Computed values

Task: estimate the DFT-HSE06 result for silver aluminum selenide (AgAlSe$_{2}$) (Pna2$_{1}$, no. 33) (in the unit cell of AgAlS$_{2}$).
Answer: mean distance to the nearest neighbour 2.364 Å and mean distance from the Se site to its 4 nearest neighbours 2.446 Å

Q: What does DFT-r2SCAN give for the (11-20) facet of cobalt bismuth oxide (Co$_{2}$BiO$_{6}$) (P-31m, no. 162) (7.3 Å thick)?
A: The mean distance to the nearest neighbour is 1.825 Å, the distance between the film's outermost nuclei is 6.870 Å and the shortest distance between two atoms is 1.655 Å.

Q: What does DFT-r2SCAN give for ordered HgSe$_{0.8}$Te$_{0.2}$ (P3m1, no. 156) (-1.5% axial strain along [0001] at fixed cross-section)?
A: The mean distance to the nearest neighbour is 2.683 Å, the shortest distance from Te to its first shell of neighbours is 2.782 Å and the longest distance from Te to its first shell of neighbours is 2.839 Å.

Q: What does DFT-r2SCAN give for the (001) facet of tantalum nickel boride (TaNiB) (Cmcm, no. 63) (4.6 Å thick)?
A: The mean distance to the nearest neighbour is 2.105 Å, the distance between the film's outermost nuclei is 2.977 Å and the shortest distance between two atoms is 1.759 Å.